## Fe3AuAl4 in P4/mmm
r2SCAN meta-GGA results
unit-cell volume: 105.0 Å³
number of formula units Z: 1

## AuSb in P21/m
DFT (PBEsol) results
unit-cell volume: 87.64 Å³
number of formula units Z: 2
volume per atom: 21.91 Å³

## K10Au2As3P in P3m1
PET-OMAD-S (machine-learned potential) results
unit-cell volume: 529.6 Å³
number of formula units Z: 1

## MnCo3Fe2Ni2 in P-4m2
DFT-LDA results
remark: not the ground state; doubtful
unit-cell volume (Z = 1): 81.14 Å³

## Ru2Co3Ni in Pm
DFT (PBEsol) results
unit-cell volume: 136.8 Å³
number of atoms in the cell: 12

## Li5Hg3 in P63/mcm
DFT (PBEsol) results
unit-cell volume: 293.0 Å³
number of atoms in the cell: 16

## Pt4Si in P4/nmm
r2SCAN meta-GGA results
unit-cell volume (10 atoms): 153.8 Å³

## In8C in P42/mcm
r2SCAN meta-GGA results
unit-cell volume: 914.8 Å³
number of atoms in the cell: 36

## Ba2Zn4AlGaIn2 in Amm2
BEEF-vdW results
unit-cell volume (20 atoms): 505.4 Å³

## HfTiTe6 in Pm
rVV10 results
unit-cell volume: 234.9 Å³
number of atoms in the cell: 8

## V2Al in I4/mmm
PET-MAD-S 1.6 (machine-learned potential) results
unit-cell volume: 84.39 Å³
number of atoms in the cell: 6
volume per atom: 14.07 Å³

## Hf4S in P2/c
r2SCAN meta-GGA results
unit-cell volume (Z = 2): 210.2 Å³